DFT results

monoclinic Nb2PtCu in No. 12 / r2SCAN / volume of the unit cell: 124.4 Å³ / number of formula units Z: 2